Calculated properties

tetragonal BaO2 (I4/mmm) by r2SCAN => unit cell volume 99.56 Å³, number of formula units Z 2
Fe5Al8 (I-43m) by r2SCAN => unit cell volume 683.8 Å³, number of atoms in the cell 52, volume per atom 13.15 Å³